CaSrSn2O6 (space group Fm-3m) | MACE-MPA-0+D3(BJ) (machine-learned potential) | cell volume V 536.9 Å³ | number of atoms in the cell 40 | volume per atom 13.42 Å³
MgCd4Se5 (space group I-4) | PET-OMAD-S+D3(BJ) (machine-learned potential) | cell volume V 536.9 Å³ | number of formula units Z 2 | volume per atom 26.84 Å³
Hf3V2In (space group Cmmm) | HISS | cell volume V 239.5 Å³ | number of formula units Z 2 | volume per atom 19.96 Å³
CoAl (space group C2/m) | CHGNet 0.3.0 (machine-learned potential) | cell volume V 145.4 Å³ | number of atoms in the cell 12
In4Bi (space group P-3m1) | PET-OMAD-S (machine-learned potential) | cell volume V (Z = 1) 134.4 Å³ | volume per atom 26.88 Å³
La3Mo2N3O4 (space group I-4m2) | PET-OMAD-S (machine-learned potential) | cell volume V 323.3 Å³ | number of formula units Z 2
CuOBr (space group Pna2_1) | r2SCAN+D3(BJ) | cell volume V (48 atoms) 944.7 Å³
Li8SeS3 (space group Pm-3m) | PBEsol | cell volume V 188.0 Å³ | number of formula units Z 1
La5Mo4O16 (space group P1) | r2SCAN+U | cell volume V 333.8 Å³ | number of atoms in the cell 25
K2FeF5 (space group P4/mmm) | PBEsol | cell volume V 137.8 Å³ | number of formula units Z 1 | volume per atom 17.22 Å³
RuSe2 (space group Pnnm) | LDA | cell volume V 105.7 Å³ | number of atoms in the cell 6
NiAl8W7O32 (space group C2) | r2SCAN+U | cell volume V 961.0 Å³ | number of atoms in the cell 96
CdSnAs2 (space group P-4m2) | PET-OMat-S (machine-learned potential) | cell volume V 118.3 Å³ | number of formula units Z 1
Cd3Zn2Se3TeS (space group Cm) | PET-OMat-S (machine-learned potential) | cell volume V (20 atoms) 551.1 Å³
KNaLuF5 (space group P-1) | r2SCAN+rVV10 | cell volume V 233.4 Å³ | number of atoms in the cell 16 | volume per atom 14.59 Å³
NbCrN (space group P4/nmm) | optB88-vdW | cell volume V 67.92 Å³ | number of formula units Z 2
Cr3MnSn2 (space group P4mm) | vdW-DF2 | cell volume V 92.08 Å³ | number of formula units Z 1
CuCr2IO6 (space group R3) | PBEsol | cell volume V (hexagonal axes) 316.4 Å³ | number of atoms in the cell 30
Sn3GeSi6 (space group R3m) | r2SCAN+D3(BJ)-ATM | cell volume V (hexagonal axes) 729.7 Å³ | number of formula units Z 3 | volume per atom 24.32 Å³
In3Ga3As2P3Sb (space group Pm) | PBE | cell volume V (Z = 1) 312.7 Å³
TaTiV3W (space group R3m) | HSE12s | cell volume V (hexagonal axes) 271.9 Å³ | number of atoms in the cell 18
Ba2VSbO6 (space group P4/mmm) | MACE-MPA-0 (machine-learned potential) | cell volume V (Z = 1) 140.5 Å³
ZnSe (space group Fm-3m) | PBE | cell volume V (Z = 4) 154.9 Å³ | volume per atom 19.36 Å³
Ta6HfRu (space group Fmmm) | r2SCAN | cell volume V (32 atoms) 565.7 Å³
TiSi3C4 (space group Amm2) | MACE-MPA-0 (machine-learned potential) | cell volume V 179.2 Å³ | number of formula units Z 2
NaBiZr2O6 (space group P4/mmm) | PBE | cell volume V 141.9 Å³ | number of formula units Z 1 | volume per atom 14.19 Å³
NbIBr2Cl (space group P-1) | r2SCAN | cell volume V (10 atoms) 325.9 Å³
Si4C3Ge (space group Amm2) | SevenNet-0 (machine-learned potential) | cell volume V 203.0 Å³ | number of atoms in the cell 16 | volume per atom 12.69 Å³
Cu2FeS4 (space group P-42m) | PBE | cell volume V (7 atoms) 160.4 Å³ | volume per atom 22.92 Å³
In4C (space group P-1) | r2SCAN | cell volume V (Z = 16) 1950 Å³
NiV2O6 (space group P2_1/c) | r2SCAN | cell volume V 176.4 Å³ | number of formula units Z 2
Ca4Sn2Se7S (space group Pm) | SevenNet-0 (machine-learned potential) | cell volume V 371.6 Å³ | number of atoms in the cell 14 | volume per atom 26.54 Å³